Task: estimate the DFT-r2SCAN result for potassium disilicate [P21/c].
Answer: unit cell volume 586.1 Å³, number of atoms in the cell 36 and volume per atom 16.28 Å³

Task: estimate the DFT (LDA) result for Cd2SSe [I41/amd].
Answer: unit cell volume 323.9 Å³, number of formula units Z 4 and volume per atom 20.24 Å³

Q: What does MS-B86bl give for Ca2Rh3Zn [R-3m]?
A: The volume of the unit cell (hexagonal axes) is 323.2 Å³ and the number of atoms in the cell is 18.

Task: estimate the HISS result for SrRu2GeAs [I4mm].
Answer: conventional cell volume 188.0 Å³ and number of atoms in the cell 10